Calculated properties

DFT (r2SCAN) predicts that monoclinic B1 O3 Sb1 [P2_1/c] has a magnetic moment per formula unit of 0.00 μB.
DFT (r2SCAN) predicts that tetragonal As4 Be2 Si1 Sn1 [I-4] has a magnetic moment per formula unit of 0.00 μB.
DFT (r2SCAN) predicts that IrSe2 [Pa-3] has a magnetic moment per formula unit of 0.00 μB.
DFT-PBEsol gives CaMg2Si4As6 [P312] a magnetic moment per formula unit of 0.00 μB.
DFT (r2SCAN) gives orthorhombic intermetallic SrZn2 [Imma] a magnetic moment per formula unit of 0.00 μB.
r2SCAN+U predicts that tetragonal nickel cobalt rhodium oxide NiCoRhO4 [P4_122] has a magnetic moment per formula unit of 2.00 μB.
DFT (r2SCAN) predicts that cubic intermetallic TaFe4In [F-43m] has a magnetic moment per formula unit of 8.03 μB.
r2SCAN+rVV10 gives TiCu3P2 [Pmn21] a magnetic moment per formula unit of 0.00 μB.
DFT (r2SCAN) gives monoclinic francium scandium telluride FrScTe2 [C2/c] a magnetic moment per formula unit of 0.00 μB.
r2SCAN+U predicts that tetragonal F1 Mg2 O4 P1 [I4_1/amd] has a magnetic moment per formula unit of 0.00 μB.
r2SCAN+rVV10 gives orthorhombic rhenium chloride ReCl4 [Cmce] a magnetic moment per formula unit of 0.00 μB.
DFT (r2SCAN) gives orthorhombic intermetallic KBa12Ag5 [Immm] (remark: the magnetic order is undecided) a magnetic moment per formula unit of 1.3 μB.
DFT (r2SCAN) predicts that MnGa2S4 [Pm] has a magnetic moment per formula unit of 0.00 μB.
DFT (r2SCAN) predicts that Sc2GeTe4 [R-3m] has a magnetic moment per formula unit of 0.00 μB.
DFT (r2SCAN) gives orthorhombic As3 Sc4 Se1 [Cmmm] a magnetic moment per formula unit of 0.00 μB.
DFT (r2SCAN) gives monoclinic cesium gadolinium oxide Cs3GdO3 [C2/m] a magnetic moment per formula unit of 0.00 μB.